Computed values

Al3 Ca1 Pd1 (space group I4mm) by r2SCAN -> density of electronic states at εF 0.39 per eV per atom
Pd2 Sn1 Y2 (space group Cmmm) by r2SCAN -> density of electronic states at εF 0.44 per eV per atom